Within DFT (r2SCAN), TlHCO2 (space group Pnna) is found to have an elastic constant (C11) of 20.9 GPa, an elastic constant (C12) of 6.9 GPa, an elastic constant (C13) of 4.3 GPa, an elastic constant (C22) of 22.5 GPa, an elastic constant (C23) of 16.2 GPa and an elastic constant (C33) of 20.0 GPa.
Zr2InN (space group P63/mmc) was studied in DFT (r2SCAN), where its elastic constant (C11) equals 256 GPa, its elastic constant (C12) equals 72.7 GPa, its elastic constant (C13) equals 97.9 GPa, its elastic constant (C33) equals 236 GPa and its elastic constant (C44) equals 91.2 GPa.
Zn(BF4)2 (space group C2/m) was studied in r2SCAN+rVV10, where its elastic constant (C46) equals -4.3 GPa.
Ba2Ta2O7 (space group #12) was studied in DFT (r2SCAN), where its elastic constant (C46) equals 15.1 GPa.
NbPt5 (space group #65) was studied in DFT (r2SCAN), where its elastic constant (C44) equals 85.8 GPa, its elastic constant (C55) equals 125 GPa and its elastic constant (C66) equals 109 GPa.
RbErZnTe3 (space group #63) was studied in r2SCAN+rVV10, where its elastic constant (C44) equals 4.8 GPa, its elastic constant (C55) equals 20.2 GPa and its elastic constant (C66) equals 17.2 GPa.
TiTa4Mo5 (space group P4/mmm) was studied in DFT (r2SCAN), where its elastic constant (C11) equals 353 GPa, its elastic constant (C12) equals 157 GPa, its elastic constant (C13) equals 172 GPa, its elastic constant (C33) equals 332 GPa, its elastic constant (C44) equals 38.1 GPa and its elastic constant (C66) equals 50.4 GPa.
Within r2SCAN+rVV10, Na2CeCu2Te4 (space group C2/m) is found to have an elastic constant (C46) of 3.4 GPa.
NbOF3 (niobium oxytrifluoride) (space group #63) was studied in r2SCAN+rVV10, where its elastic constant (C44) equals 172 GPa, its elastic constant (C55) equals 27.8 GPa and its elastic constant (C66) equals 22.6 GPa.
Within r2SCAN+rVV10, Au2BiTe (space group R-3m) is found to have an elastic constant (C11) of 117 GPa, an elastic constant (C12) of 69.2 GPa, an elastic constant (C13) of 82.5 GPa, an elastic constant (C33) of 99.7 GPa, an elastic constant (C44) of 44.0 GPa and an elastic constant (C14) of 28.3 GPa.
Rb8Fe2O7 (space group P21/c) was studied in r2SCAN+U, where its elastic constant (C11) equals 73.3 GPa, its elastic constant (C12) equals 24.7 GPa, its elastic constant (C13) equals 20.0 GPa, its elastic constant (C22) equals 65.3 GPa, its elastic constant (C23) equals 24.8 GPa and its elastic constant (C33) equals 55.2 GPa.
Within r2SCAN+U, Ni2Mn3W(PO4)6 (space group P1) is found to have an elastic constant (C11) of 139 GPa, an elastic constant (C12) of 92.4 GPa, an elastic constant (C13) of 83.7 GPa, an elastic constant (C22) of 179 GPa, an elastic constant (C23) of 86.4 GPa and an elastic constant (C33) of 184 GPa.
BiCu2O2(PO4) (space group #62) was studied in DFT (r2SCAN), where its elastic constant (C11) equals 141 GPa, its elastic constant (C12) equals 65.2 GPa, its elastic constant (C13) equals 69.6 GPa, its elastic constant (C22) equals 285 GPa, its elastic constant (C23) equals 81.1 GPa and its elastic constant (C33) equals 167 GPa.
Within DFT (r2SCAN), Y12Co6Cu (space group #204) is found to have an elastic constant (C11) of 77.7 GPa, an elastic constant (C12) of 36.2 GPa and an elastic constant (C44) of 27.8 GPa.
C14H12CoN4O2 (space group #15) was studied in r2SCAN+rVV10, where its elastic constant (C11) equals 21.5 GPa, its elastic constant (C12) equals 14.2 GPa, its elastic constant (C13) equals 16.8 GPa, its elastic constant (C22) equals 15.1 GPa, its elastic constant (C23) equals 15.5 GPa and its elastic constant (C33) equals 22.9 GPa.
Within DFT (r2SCAN), Ca3Gd4O9 (space group #146) is found to have an elastic constant (C15) of 3.8 GPa.